| Compound | Symmetry | Method | Remark | Undoped Seebeck coefficient with scattering by density of states (600 K) [μV/K] | Undoped Seebeck coefficient with scattering by density of states (900 K) [μV/K] |
|---|---|---|---|---|---|
| Ca4Bi2O | I4/mmm | HSE06 with spin–orbit coupling | - | -148 | -64 |
| cubic La2Pt2O7 | Fd-3m | r2SCAN with spin–orbit coupling | The undoped crystal's own electrons and holes change the coefficient by 10 μV/K or more up to 10¹⁹ per cm³ at 900 K, and the second set's often at heavier doping and lower temperature too. Those values, of which some even have their sign reversed, hang on the gap, and on giving electrons and holes the same relaxation time. r2SCAN usually makes a gap too narrow. HSE06 gives these bands a gap of 2.43 eV; The holes are so heavy that they may hop rather than move in bands, which the calculation assumes | -970 | -645 |